Simulation summary

Calculations on calcium peroxide (Cmcm) with LDA+SOC (remark: without LO-TO splitting) yield a highest-frequency Γ mode without LO–TO splitting of 920 cm⁻¹.
With r2SCAN, we obtain for Tb2Te4O11 (C2/c) (remark: 4f levels left out) a computed VBM–CBM gap of 3.81 eV.
With r2SCAN+rVV10, we obtain for GaSiS3 (P-31m) a bulk modulus B0 of 41 GPa.
With AM05, we obtain for Zn3Se2Te (Imm2) an electron effective mass m* of 0.09 m₀.